Simulation summary

According to HSE06, InAl₄P₃As₂ [Imm2] has a cell volume (20 atoms) of 448.2 Å³.

At the r²SCAN level, Na₂Cu₆S₅ [I-4m2] shows a volume of the unit cell (26 atoms) of 423.5 Å³.